DFT results

compound  method  valence band offset of SiC with respect to ZrO2 [eV]  conduction band offset of SiC with respect to ZrO2 [eV]
4H SiC(11-20) on a tetragonal ZrO2(001) substrate  r²SCAN+rVV10 with HSE06 band edges  3.04  0.486